Computed values

At the r2SCAN level, the NiSi3P4(001) surface [I-42m] (outermost layer 2 P, subsurface 2 Si, from the bulk band edges) shows a surface ionisation energy of 5.13 eV. At the r²SCAN+rVV10 level, the (110) surface of PbSnTe2 [P4/mmm] (ending in PbSnTe2 over PbSnTe2, from the bulk band edges) shows a surface ionisation energy of 4.04 eV. At the r2SCAN level, the BaCF(010) surface [C2/m] (6.5 Å thick film) shows a surface ionisation energy of 4.02 eV. According to r²SCAN+D3(BJ), the TiGeO4(100) surface [C2/m] (9.3 Å thick film) has a surface ionisation energy of 6.43 eV. According to HSE06, the calcium zirconium trioxide(0001) surface [R-3] (outermost layer Ca, subsurface 3 O, from the bulk band edges) has a surface ionisation energy of 5.16 eV. At the r²SCAN+rVV10 level, the silicon monoselenide(100) surface [Pnma] shows a surface ionisation energy of 4.32 eV. According to r²SCAN+rVV10, the CsSnSe3(11-1) surface [P-1] (outermost layer Se, subsurface Se and SnSe, from the bulk band edges) has a surface ionisation energy of 5.69 eV. According to r2SCAN, the alpha-KHoW(110) surface (outermost layer O, subsurface 2 O, from the bulk band edges) (remark: 4f levels left out) has a surface ionisation energy of 7.29 eV. According to r2SCAN, the NaPrPb(210) surface [Pnma] (remark: 4f levels left out) has a surface ionisation energy of 3.56 eV. According to r2SCAN, the yttrium disulfide(001) surface [P21/c] (3.9 Å thick film) has a surface ionisation energy of 6.50 eV. At the HSE06 level, the barium aluminum oxide(101) surface [P212121] (outermost layer Ba4O4, subsurface O, from the bulk band edges) shows a surface ionisation energy of 5.83 eV. At the r2SCAN level, the AgZn2AlS4(110) surface [I-42m] (outermost layer AgAlS2, subsurface S, from the bulk band edges) shows a surface ionisation energy of 6.17 eV. At the HSE06 level, the (110) surface of In3GaP4 [P-43m] (ending in P over 2 In, from the bulk band edges) shows a surface ionisation energy of 5.54 eV. According to r2SCAN, the HfTi2Pd4Sb4(110) surface [I-42m] (outermost layer Pd, subsurface Ti2Sb2, from the bulk band edges) has a surface ionisation energy of 4.58 eV. According to r2SCAN, the ordered CdSe0.5Te0.5(100) surface [P4/nmm] (8.3 Å thick film) has a surface ionisation energy of 5.07 eV. At the HSE06 level, the Ca4Al2Si2O11(100) surface [C2] (outermost layer half a layer of O, subsurface Ca, from the bulk band edges) shows a surface ionisation energy of 7.80 eV. At the HSE06 level, the NaLa2OsO6(010) surface [P21/c] (outermost layer O, subsurface O and La, from the bulk band edges) shows a surface ionisation energy of 5.68 eV. According to r2SCAN, the KNaMoO2F4(111) surface [P4/nmm] (outermost layer O, subsurface MoF3, from the bulk band edges) has a surface ionisation energy of 7.16 eV. According to HSE06, the (100) surface of CaSeO4 [Cmce] (ending in O over CaSeO2, from the bulk band edges) has a surface ionisation energy of 9.10 eV. According to MS1, the K2SCl4Br2(101) surface [I4/m] (11.3 Å thick film) has a surface ionisation energy of 6.25 eV. At the HSE06 level, a (110)-oriented surface of pinchite (Hg5O4Cl2) (outermost layer Cl, subsurface half a layer of Hg, 2 O, Hg and Hg3O2, from the bulk band edges) shows a surface ionisation energy of 7.94 eV. At the r²SCAN+rVV10 level, the AgMg2InSe4(110) surface [I-42m] (outermost layer AgInSe2, subsurface Mg2Se2, from the bulk band edges) shows a surface ionisation energy of 6.17 eV. At the r²SCAN+rVV10 level, the Al2GeTe(110) surface [I-42d] (outermost layer Al, subsurface GeTe, from the bulk band edges) shows a surface ionisation energy of 5.07 eV. At the HSE06 level, the Ca2LaSbO6(10-1) surface [P21/c] (outermost layer O, subsurface O, O and Ca2LaSb, from the bulk band edges) shows a surface ionisation energy of 6.59 eV. According to r2SCAN, the (001) surface of Li2O2 [C2/m] (ending in Li over O, from the bulk band edges) has a surface ionisation energy of 4.42 eV. At the r2SCAN level, the CsK2Sc(PO4)2(10-10) surface [P-3m1] (outermost layer K (out of KPO), subsurface O, PO (out of KPO) and 2 O, from the bulk band edges) shows a surface ionisation energy of 5.01 eV. At the HSE06 level, the half-Heusler YPdSb(111) surface [F-43m] (outermost layer Sb, subsurface Pd, from the bulk band edges) shows a surface ionisation energy of 5.03 eV. At the HSE06 level, the CuZn2AlS4(001) surface [I-42m] (outermost layer half a layer of Zn, subsurface 2 S, from the bulk band edges) shows a surface ionisation energy of 5.80 eV. At the HSE06 level, the monoclinic Sr2ScSbO6(010) surface (outermost layer 2 O, subsurface Sr2ScSbO2, from the bulk band edges) shows a surface ionisation energy of 7.57 eV. According to r2SCAN, the (10-11) surface of T2-MgAl2C2 [P-3m1] (ending in Al over C, from the bulk band edges) has a surface ionisation energy of 3.66 eV. According to HSE06, the (0001) surface of BaGeTeO6 [P-6c2] (ending in half a plane of Ba over 3 O, from the bulk band edges) has a surface ionisation energy of 5.04 eV. According to r2SCAN, the Sr2Cu2CoO2S2(101) surface [I4/mmm] (outermost layer half a layer of Sr, subsurface Cu, from the bulk band edges) has a surface ionisation energy of 3.59 eV.